Calculated properties

Calculations on scheelite-type ZrSiO4 with PBE yield a unit-cell volume (24 atoms) of 241.8 Å³.